{"compound": "corundum-type Mg4Ta2O9", "method": "rev-vdW-DF2", "formation energy from the elements [eV per atom]": -3.01}
{"compound": "ZnMo2O4", "space_group": "Fd-3m, no. 227", "method": "r2SCAN+U", "formation energy from the elements [eV per atom]": -1.88}
{"compound": "Sc4Ir2Si", "space_group": "R-3m, no. 166", "method": "r2SCAN", "formation energy from the elements [eV per atom]": -0.86}
{"compound": "Ba2Sc3GaO8", "space_group": "P3, no. 143", "method": "PBEsol", "formation energy from the elements [eV per atom]": -2.95}
{"compound": "In2Al2PSb2As", "space_group": "Cmm2, no. 35", "method": "PBEsol", "formation energy from the elements [eV per atom]": -0.17}
{"compound": "Zr2Ta3NbN2", "space_group": "P4mm, no. 99", "method": "N12", "remark": "doubtful: it includes the strain energy of another functional's geometry", "formation energy from the elements [eV per atom]": -0.80}
{"compound": "La2MnCo2", "space_group": "Immm, no. 71", "method": "r2SCAN", "formation energy from the elements [eV per atom]": 0.07}
{"compound": "Ag2GeO3", "space_group": "P212121, no. 19", "method": "r2SCAN", "formation energy from the elements [eV per atom]": -0.98}
{"compound": "LaNi2", "space_group": "I41/amd, no. 141", "method": "r2SCAN", "formation energy from the elements [eV per atom]": -0.25, "experiment": "LaNi2 (phase not stated): formation enthalpy -59.9 kJ/mol"}
{"compound": "H10B2N2", "space_group": "Pc, no. 7", "method": "r2SCAN", "formation energy from the elements [eV per atom]": -0.34}
{"compound": "Ba2GaAsP", "space_group": "Pmmn", "method": "r2SCAN+rVV10", "formation energy from the elements [eV per atom]": -1.05}
{"compound": "Sr2Cu(BO3)2", "space_group": "P21/c, no. 14", "method": "r2SCAN+U", "formation energy from the elements [eV per atom]": -2.70}
{"compound": "LuMo5ReSe2S6", "space_group": "P1, no. 1", "method": "r2SCAN", "formation energy from the elements [eV per atom]": -0.98}
{"compound": "BaBiBS4", "space_group": "C2/m, no. 12", "method": "SevenNet-0 (machine-learned potential)", "formation energy from the elements [eV per atom]": -0.98}
{"compound": "Fe(CO3)2", "space_group": "P-3, no. 147", "method": "r2SCAN+U+rVV10", "formation energy from the elements [eV per atom]": -1.32}
{"compound": "AmIrIn", "space_group": "P-62m", "method": "r2SCAN", "formation energy from the elements [eV per atom]": -0.59}
{"compound": "Ta2Ni4Al", "space_group": "R-3m, no. 166", "method": "r2SCAN", "formation energy from the elements [eV per atom]": -0.30}
{"compound": "MgCdSn2SbAs3", "space_group": "Cm, no. 8", "method": "PBEsol", "formation energy from the elements [eV per atom]": -0.12}
{"compound": "LaInN2", "space_group": "R-3m", "method": "r2SCAN", "formation energy from the elements [eV per atom]": -0.71}
{"compound": "Nb4AlSnC2", "space_group": "P-6m2, no. 187", "method": "HSE06", "remark": "doubtful: it includes the strain energy of another functional's geometry", "formation energy from the elements [eV per atom]": -0.60}
{"compound": "ZrAuAl", "space_group": "P-6m2, no. 187", "method": "r2SCAN+rVV10", "formation energy from the elements [eV per atom]": -0.68}
{"compound": "PbZrO3", "space_group": "R-3, no. 148", "method": "mBEEF", "remark": "doubtful: it relaxed to a cell whose proportions differ from the given one's by over 8%", "formation energy from the elements [eV per atom]": -2.71}
{"compound": "CsScF4", "space_group": "Pmmn, no. 59", "method": "r2SCAN", "formation energy from the elements [eV per atom]": -3.90}
{"compound": "B7NAs6", "space_group": "R3, no. 146", "method": "r2SCAN+D4", "remark": "doubtful: it includes the strain energy of another functional's geometry", "formation energy from the elements [eV per atom]": -0.09}